When triclinic WCl3 (space group P1, no. 1) is calculated with r²SCAN+U+rVV10, the effective electron mass along a direction 4° from [010] is 5.0 m₀, the m_e* at 19° from a is 21 m₀ and the effective electron mass at 4° to the ab-plane normal is 30 m₀.

When monoclinic K3PO4·7H2O (space group P2_1, no. 4) is calculated with DFT (r2SCAN), the m_e* along b is 0.52 m₀, the electron effective mass at 10° from [10−1] is 0.53 m₀ and the electron effective mass at 5° from [101] is 0.54 m₀.